DFT results

formula & symmetry & system & theory & result \\
\hline
Pd3Bi & I4/mmm & - & r²SCAN & small-sphere absorption in water over the 400–700 nm range 17 μm²/μm³; small-sphere absorption in water over the 700–1350 nm range 4.8 μm²/μm³ \\
monoclinic aluminum chloride & C2/m & at a temperature of 600 K & r2SCAN+rVV10 & ω at 50% κph accumulation 64 1/cm; ω at 90% κph accumulation 181 1/cm \\
cubic NbSn & P213 & - & r²SCAN & shear modulus of elasticity 46 GPa; elastic modulus (E) 125 GPa \\
Sn3SbO8 & Immm & - & r²SCAN & shear modulus of elasticity 88 GPa; elastic modulus (E) 229 GPa \\
monoclinic SrCaBi4 & Pm & - & r2SCAN+rVV10 & formation energy from the elements -0.68 eV per atom \\
rhombohedral Sr3LuRhO6 & R-3c & - & r²SCAN & average Bader volume of Sr 16.1 Å3; average Bader volume of Lu 12.5 Å3; average Bader volume of Rh 11.5 Å3; average Bader volume of O 13.6 Å3 \\
orthorhombic CdBe2Se3 & Fdd2 & interstitial hydrogen, in the growth regime where the defect forms most readily & r2SCAN with HSE06 band edges & defect formation energy at mid-gap 2.15 eV \\
Rb2SeCl4 & I4/mmm & - & r2SCAN+rVV10 & valence-band separation Ev1 − Ev2 1.06 eV \\